With optB88-vdW, we obtain for B1 Ni1 Rh2 Y1 (P4/mmm) (remark: without LO-TO splitting) a highest zone-center phonon of 515 cm-1.
With r2SCAN+U, we obtain for Ca3 Co1 O6 Zn1 (C2/c) (remark: without LO-TO splitting) a highest zone-center phonon of 642 cm-1.
With SevenNet-l3i5 (machine-learned potential), we obtain for Ca1 Ge1 O6 Se1 (P312) (remark: without LO-TO splitting) a highest zone-center phonon of 672 cm-1.
With PET-OMat-S (machine-learned potential), we obtain for Ni2 P1 (Fm-3m) (remark: without LO-TO splitting) a highest zone-center phonon of 351 cm-1.
Calculations on NbNi6Ge (P-6m2) with DFT (PBEsol) (remark: without LO-TO splitting) yield a highest zone-center phonon of 289 cm-1.
Calculations on In1 Mo3 Te3 (P63/m) with r2SCAN+rVV10 (remark: without LO-TO splitting) yield a highest zone-center phonon of 278 cm-1.
Calculations on Bi1 Ir1 Zr1 (F-43m) with r2SCAN meta-GGA (remark: without LO-TO splitting) yield a highest zone-center phonon of 182 cm-1.
Calculations on Co1 Si1 V1 (F-43m) with PET-OMat-S (machine-learned potential) (remark: without LO-TO splitting) yield a highest zone-center phonon of 356 cm-1.
With r2SCAN meta-GGA, we obtain for Ruddlesden-Popper K3Zn2F7 (remark: without LO-TO splitting) a highest zone-center phonon of 438 cm-1.
Calculations on ordered BeZn0.5Cd0.5Se2 (I-4) with r2SCAN meta-GGA (remark: without LO-TO splitting) yield a highest zone-center phonon of 501 cm-1.
With HSE06 hybrid DFT, we obtain for Rb2CuAuC4 (Pmmm) (at 1.5 GPa) (remark: without LO-TO splitting) a highest zone-center phonon of 2099 cm-1.
With r2SCAN meta-GGA, we obtain for O7 Sc3 V1 (C2221) (remark: has imaginary modes; without LO-TO splitting) a highest zone-center phonon of 899 cm-1.
With PET-MAD-S 1.6+D3(BJ) (machine-learned potential), we obtain for As6 Pb1 Sn5 (Cm) (on the lattice of Sn5GeAs6) (remark: without LO-TO splitting) a highest zone-center phonon of 241 cm-1.
Calculations on ordered Mg0.25Cd0.75O (Pmmm) with r2SCAN meta-GGA (remark: without LO-TO splitting) yield a highest zone-center phonon of 501 cm-1.
With PET-MAD-S 1.6 (machine-learned potential), we obtain for Al1 Pd2 Pt1 (P4/mmm) (remark: without LO-TO splitting) a highest zone-center phonon of 237 cm-1.
With PET-OMat-S (machine-learned potential), we obtain for Cd2 Sn1 Te5 Zn2 (R3m) (remark: without LO-TO splitting) a highest zone-center phonon of 166 cm-1.
Calculations on B1 Cu2 Ni1 Sc1 (P4/mmm) with HSE06 hybrid DFT (remark: without LO-TO splitting) yield a highest zone-center phonon of 626 cm-1.
Calculations on Al1 Cu1 Ir1 Pt1 (Pmmm) with DFT (PBEsol) (remark: without LO-TO splitting) yield a highest zone-center phonon of 301 cm-1.
With HSE06 hybrid DFT, we obtain for Y2ZnGa (Amm2) (remark: without LO-TO splitting) a highest zone-center phonon of 193 cm-1.
With r2SCAN meta-GGA, we obtain for Br1 N1 Sr2 (R-3m) (remark: without LO-TO splitting) a highest zone-center phonon of 378 cm-1.
Calculations on Ca1 Pt2 Y1 (P4/mmm) with HSE06 hybrid DFT (remark: without LO-TO splitting) yield a highest zone-center phonon of 229 cm-1.
Calculations on Ti6O (P-31m) (+1.2% uniaxial strain along [0001]) with GFN1-xTB (tight binding) (remark: without LO-TO splitting) yield a highest zone-center phonon of 311 cm-1.
With r2SCAN meta-GGA, we obtain for Ag2 S2 Se2 Sn1 Zn1 (Fmm2) (remark: without LO-TO splitting) a highest zone-center phonon of 317 cm-1.
With r2SCAN meta-GGA, we obtain for Ag2 Be1 Ge1 Se1 Te3 (P1) (+3% biaxial strain in the (001) plane, other dimensions held) (remark: without LO-TO splitting) a highest zone-center phonon of 419 cm-1.
With r2SCAN+rVV10, we obtain for Ca(SCN)2·4H2O (P3221) (remark: without LO-TO splitting) a highest zone-center phonon of 3619 cm-1.
With PBEsol+D3, we obtain for F4 Ge1 (I-43m) (remark: without LO-TO splitting) a highest zone-center phonon of 765 cm-1.
With DFT (PBEsol), we obtain for ordered Mg0.25Zn0.75S0.25Se0.75 (P3m1) (remark: without LO-TO splitting) a highest zone-center phonon of 334 cm-1.
Calculations on KLi3PbO4 (P-1) with r2SCAN meta-GGA (remark: without LO-TO splitting) yield a highest zone-center phonon of 604 cm-1.
With PET-OMAD-S (machine-learned potential), we obtain for Au1 Cl2 I1 Na1 Rb3 (Pm) (+0.75% shear strain between [100] and [010]) (remark: without LO-TO splitting) a highest zone-center phonon of 147 cm-1.
Calculations on Ba2 S6 Ta1 Y1 (Fm-3m) with r2SCAN+rVV10 (remark: has imaginary modes; without LO-TO splitting) yield a highest zone-center phonon of 472 cm-1.
Calculations on Ni2 Rh1 Ti1 (I4/mmm) (at 4.5 GPa) with MACE-MPA-0 (machine-learned potential) (remark: without LO-TO splitting) yield a highest zone-center phonon of 232 cm-1.
With r2SCAN meta-GGA, we obtain for Mg2Zn3Te5 (R3m) (remark: without LO-TO splitting) a highest zone-center phonon of 291 cm-1.